Computed values

formula; space group; method; result
WMoRh; I4mm; r2SCAN meta-GGA; "bare intraband plasma frequency ħω_p 6.10 eV; minimum unscreened plasma energy over polarizations 5.57 eV; plasmonic figure of merit −ε′/ε″ at 633 nm 0.03; solar energy absorption of an opaque layer 34 %; luminous transmittance T_lum for a 10 nm thin film 11 %; width of the photon-energy range with hyperbolic dispersion 0.00 eV"
La₁₂Ru₃In₂; I4/mmm, tetragonal; r2SCAN meta-GGA; "bare intraband plasma frequency ħω_p 2.15 eV; minimum unscreened plasma energy over polarizations 1.97 eV; energy of the lowest plasmon mode 10.46 eV; plasmonic figure of merit −ε′/ε″ at 633 nm 0.26; solar energy absorption of an opaque layer 38 %; luminous transmittance T_lum for a 10 nm thin film 22 %"
LuNi₂ Laves phase; -; r2SCAN meta-GGA; "bare intraband plasma frequency ħω_p 3.38 eV; energy of the lowest plasmon mode 14.38 eV; plasmonic figure of merit −ε′/ε″ at 633 nm 0.18; solar energy absorption of an opaque layer 38 %; luminous transmittance T_lum for a 10 nm thin film 19 %; mean interband ε″ (800–2500 nm) 49"
Sc4Co3Pt; R-3m; r2SCAN meta-GGA; "bare intraband plasma frequency ħω_p 4.47 eV; energy of the lowest plasmon mode 13.26 eV; solar energy absorption of an opaque layer 49 %; luminous transmittance T_lum for a 10 nm thin film 26 %; width of the photon-energy range with hyperbolic dispersion 0.00 eV; mean interband ε″ (800–2500 nm) 12"
Au₂InSb; Amm2, orthorhombic; r2SCAN meta-GGA; "bare intraband plasma frequency ħω_p 7.35 eV; minimum unscreened plasma energy over polarizations 6.38 eV; energy of the lowest plasmon mode 11.01 eV; plasmonic figure of merit −ε′/ε″ at 633 nm 1.3; solar energy absorption of an opaque layer 22 %; luminous transmittance T_lum for a 10 nm thin film 19 %"
Ni₂AuAl; P4/mmm, tetragonal; r2SCAN meta-GGA; "bare intraband plasma frequency ħω_p 2.81 eV; minimum unscreened plasma energy over polarizations 2.59 eV; energy of the lowest plasmon mode 15.33 eV; plasmonic figure of merit −ε′/ε″ at 633 nm 0.40; solar energy absorption of an opaque layer 37 %; luminous transmittance T_lum for a 10 nm thin film 23 %"
NbMoZn₄; F-43m, cubic; r2SCAN meta-GGA; "bare intraband plasma frequency ħω_p 3.54 eV; energy of the lowest plasmon mode 16.27 eV; solar energy absorption of an opaque layer 44 %; luminous transmittance T_lum for a 10 nm thin film 17 %; mean interband ε″ (800–2500 nm) 32"
BaMg3Cu; Pm-3m; r2SCAN meta-GGA; "bare intraband plasma frequency ħω_p 3.14 eV; energy of the lowest plasmon mode 9.73 eV; plasmonic figure of merit −ε′/ε″ at 633 nm 0.02; solar energy absorption of an opaque layer 46 %; luminous transmittance T_lum for a 10 nm thin film 24 %; mean interband ε″ (800–2500 nm) 20"
Mg₄Sn; Imma, orthorhombic; r2SCAN meta-GGA; "bare intraband plasma frequency ħω_p 5.57 eV; minimum unscreened plasma energy over polarizations 4.96 eV; energy of the lowest plasmon mode 12.02 eV; plasmonic figure of merit −ε′/ε″ at 633 nm 1.2; solar energy absorption of an opaque layer 19 %; luminous transmittance T_lum for a 10 nm thin film 14 %"
MoPd₄Cu; Pmmm, orthorhombic; r2SCAN meta-GGA; "bare intraband plasma frequency ħω_p 5.13 eV; minimum unscreened plasma energy over polarizations 4.23 eV; energy of the lowest plasmon mode 9.18 eV; plasmonic figure of merit −ε′/ε″ at 633 nm 0.21; solar energy absorption of an opaque layer 31 %; luminous transmittance T_lum for a 10 nm thin film 11 %"
NbPt₅Zn₄; P4/mmm, tetragonal; r2SCAN meta-GGA; "bare intraband plasma frequency ħω_p 5.90 eV; minimum unscreened plasma energy over polarizations 5.75 eV; energy of the lowest plasmon mode 18.72 eV; plasmonic figure of merit −ε′/ε″ at 633 nm 0.42; solar energy absorption of an opaque layer 35 %; luminous transmittance T_lum for a 10 nm thin film 25 %"
Sr₂PbGe₂; Cmmm, orthorhombic; r2SCAN meta-GGA; "bare intraband plasma frequency ħω_p 4.08 eV; minimum unscreened plasma energy over polarizations 3.74 eV; energy of the lowest plasmon mode 12.35 eV; solar energy absorption of an opaque layer 51 %; luminous transmittance T_lum for a 10 nm thin film 37 %; width of the photon-energy range with hyperbolic dispersion 0.00 eV"
Cu₈Se₃S₃; R-3m, rhombohedral; r2SCAN meta-GGA; "bare intraband plasma frequency ħω_p 2.02 eV; energy of the lowest plasmon mode 1.85 eV; energy width of the transparent range above the plasmon 0.00 eV; solar energy absorption of an opaque layer 52 %; luminous transmittance T_lum for a 10 nm thin film 76 %; width of the photon-energy range with hyperbolic dispersion 0.00 eV"
Nb₆CuGa; Pm-3, cubic; r2SCAN meta-GGA; "bare intraband plasma frequency ħω_p 4.06 eV; energy of the lowest plasmon mode 19.59 eV; plasmonic figure of merit −ε′/ε″ at 633 nm 0.31; solar energy absorption of an opaque layer 33 %; luminous transmittance T_lum for a 10 nm thin film 17 %; mean interband ε″ (800–2500 nm) 57"
Sr₂ScPt₄Al₃; P-4m2, tetragonal; r2SCAN meta-GGA; "bare intraband plasma frequency ħω_p 3.91 eV; minimum unscreened plasma energy over polarizations 2.33 eV; energy of the lowest plasmon mode 11.79 eV; plasmonic figure of merit −ε′/ε″ at 633 nm 0.66; solar energy absorption of an opaque layer 39 %; luminous transmittance T_lum for a 10 nm thin film 40 %"
MnFe₂CuN; P4/mmm, tetragonal; r2SCAN meta-GGA; "bare intraband plasma frequency ħω_p 3.21 eV; minimum unscreened plasma energy over polarizations 3.00 eV; energy of the lowest plasmon mode 12.39 eV; solar energy absorption of an opaque layer 50 %; luminous transmittance T_lum for a 10 nm thin film 28 %; width of the photon-energy range with hyperbolic dispersion 0.00 eV"
Ni₄AlSi₃; R3, rhombohedral; r2SCAN meta-GGA; "bare intraband plasma frequency ħω_p 3.12 eV; energy of the lowest plasmon mode 20.86 eV; solar energy absorption of an opaque layer 45 %; luminous transmittance T_lum for a 10 nm thin film 18 %; width of the photon-energy range with hyperbolic dispersion 0.00 eV; mean interband ε″ (800–2500 nm) 32"
La₂Pt₄CuZn₃; P-4m2, tetragonal; r2SCAN meta-GGA; "bare intraband plasma frequency ħω_p 4.02 eV; minimum unscreened plasma energy over polarizations 3.51 eV; energy of the lowest plasmon mode 10.91 eV; plasmonic figure of merit −ε′/ε″ at 633 nm 0.34; solar energy absorption of an opaque layer 39 %; luminous transmittance T_lum for a 10 nm thin film 31 %"
In₂GaBi₂; Ibam, orthorhombic; r2SCAN+rVV10; "bare intraband plasma frequency ħω_p 6.56 eV; minimum unscreened plasma energy over polarizations 5.24 eV; energy of the lowest plasmon mode 12.23 eV; plasmonic figure of merit −ε′/ε″ at 633 nm 1.2; solar energy absorption of an opaque layer 17 %; luminous transmittance T_lum for a 10 nm thin film 11 %"
BiGe₅Te₄; I4/mmm, tetragonal; r2SCAN+rVV10; "bare intraband plasma frequency ħω_p 3.73 eV; minimum unscreened plasma energy over polarizations 3.07 eV; energy of the lowest plasmon mode 5.70 eV; plasmonic figure of merit −ε′/ε″ at 633 nm 1.2; solar energy absorption of an opaque layer 19 %; luminous transmittance T_lum for a 10 nm thin film 10 %"
SrLaPd₄Sn₂; P-6m2, hexagonal; r2SCAN meta-GGA; "bare intraband plasma frequency ħω_p 5.29 eV; minimum unscreened plasma energy over polarizations 2.97 eV; energy of the lowest plasmon mode 11.21 eV; plasmonic figure of merit −ε′/ε″ at 633 nm 0.13; solar energy absorption of an opaque layer 42 %; luminous transmittance T_lum for a 10 nm thin film 48 %"
PdAl₂; I4/mmm, tetragonal; r2SCAN meta-GGA; "bare intraband plasma frequency ħω_p 6.35 eV; minimum unscreened plasma energy over polarizations 3.71 eV; energy of the lowest plasmon mode 17.57 eV; plasmonic figure of merit −ε′/ε″ at 633 nm 0.08; solar energy absorption of an opaque layer 38 %; luminous transmittance T_lum for a 10 nm thin film 24 %"
Er₂Ni₂Sn; P4/mbm, tetragonal; r2SCAN meta-GGA; "bare intraband plasma frequency ħω_p 4.17 eV; minimum unscreened plasma energy over polarizations 3.32 eV; energy of the lowest plasmon mode 15.19 eV; plasmonic figure of merit −ε′/ε″ at 633 nm 0.12; solar energy absorption of an opaque layer 40 %; luminous transmittance T_lum for a 10 nm thin film 25 %"
Mg₃Au₂Zn₃; Cmcm, orthorhombic; r2SCAN meta-GGA; "bare intraband plasma frequency ħω_p 5.99 eV; minimum unscreened plasma energy over polarizations 5.52 eV; energy of the lowest plasmon mode 12.09 eV; plasmonic figure of merit −ε′/ε″ at 633 nm 1.0; solar energy absorption of an opaque layer 21 %; luminous transmittance T_lum for a 10 nm thin film 22 %"
ZnGa5Al; P4/mmm; r2SCAN meta-GGA; "bare intraband plasma frequency ħω_p 9.35 eV; minimum unscreened plasma energy over polarizations 8.16 eV; energy of the lowest plasmon mode 13.82 eV; plasmonic figure of merit −ε′/ε″ at 633 nm 1.6; solar energy absorption of an opaque layer 13 %; luminous transmittance T_lum for a 10 nm thin film 7 %"
LaMgAgSn₂; I-4m2, tetragonal; r2SCAN meta-GGA; "bare intraband plasma frequency ħω_p 3.59 eV; minimum unscreened plasma energy over polarizations 3.08 eV; energy of the lowest plasmon mode 12.31 eV; solar energy absorption of an opaque layer 47 %; luminous transmittance T_lum for a 10 nm thin film 24 %; width of the photon-energy range with hyperbolic dispersion 0.00 eV"
Ag₅Zn₄In; P4/mmm, tetragonal; r2SCAN meta-GGA; "bare intraband plasma frequency ħω_p 8.24 eV; minimum unscreened plasma energy over polarizations 7.17 eV; energy of the lowest plasmon mode 9.74 eV; plasmonic figure of merit −ε′/ε″ at 633 nm 0.91; solar energy absorption of an opaque layer 20 %; luminous transmittance T_lum for a 10 nm thin film 22 %"
ScMgZr₂; P4mm, tetragonal; r2SCAN meta-GGA; "bare intraband plasma frequency ħω_p 2.85 eV; minimum unscreened plasma energy over polarizations 1.92 eV; energy of the lowest plasmon mode 14.50 eV; plasmonic figure of merit −ε′/ε″ at 633 nm 0.31; solar energy absorption of an opaque layer 38 %; luminous transmittance T_lum for a 10 nm thin film 26 %"
HfCrAl₅; P4/mmm, tetragonal; r2SCAN meta-GGA; "bare intraband plasma frequency ħω_p 5.25 eV; minimum unscreened plasma energy over polarizations 5.01 eV; energy of the lowest plasmon mode 16.78 eV; solar energy absorption of an opaque layer 44 %; luminous transmittance T_lum for a 10 nm thin film 26 %; width of the photon-energy range with hyperbolic dispersion 0.00 eV"
Ni₂AuSn₄; R-3m, rhombohedral; r2SCAN meta-GGA; "bare intraband plasma frequency ħω_p 5.81 eV; minimum unscreened plasma energy over polarizations 4.21 eV; energy of the lowest plasmon mode 14.59 eV; plasmonic figure of merit −ε′/ε″ at 633 nm 0.09; solar energy absorption of an opaque layer 35 %; luminous transmittance T_lum for a 10 nm thin film 16 %"
C15 CaAl2; Fd-3m; r2SCAN meta-GGA; "bare intraband plasma frequency ħω_p 6.01 eV; energy of the lowest plasmon mode 13.26 eV; plasmonic figure of merit −ε′/ε″ at 633 nm 0.44; solar energy absorption of an opaque layer 33 %; luminous transmittance T_lum for a 10 nm thin film 29 %; mean interband ε″ (800–2500 nm) 28"
Li2PdH5; Cmcm; r2SCAN meta-GGA; "bare intraband plasma frequency ħω_p 4.13 eV; minimum unscreened plasma energy over polarizations 0.38 eV; energy of the lowest plasmon mode 3.97 eV; energy width of the transparent range above the plasmon 0.75 eV; plasmonic figure of merit −ε′/ε″ at 633 nm 0.04; solar energy absorption of an opaque layer 59 %"